Computed values

crystal & space group & theory & E_onset (direct absorption, α = 1/μm) [eV] & calculated absorption onset relative to the band gap [eV] & E_onset (direct absorption, α = 10/μm) [eV] & α_direct at λ = 589 nm [per μm] & ideal solar cell efficiency η (thickness L = 0.5 μm, direct absorption) [%] \\
\hline
C10H11Cl5N2Re & P21/m & r2SCAN+rVV10 shifted to the HSE06 gap & 3.10 & 0.17 & 4.41 & 0.00 & 2.4 \\
SrGeSeO6 & #149 & r2SCAN shifted to the HSE06 gap & 5.20 & 0.42 & 5.62 & 0.00 & 0.0 \\